Calculations on C12H16CuN2O8 in P-1 with r2SCAN+rVV10 yield an elastic constant (C11) of 36.0 GPa, an elastic constant (C12) of 15.2 GPa, an elastic constant (C13) of 37.0 GPa, an elastic constant (C22) of 24.5 GPa, an elastic constant (C23) of 25.8 GPa and an elastic constant (C33) of 132 GPa.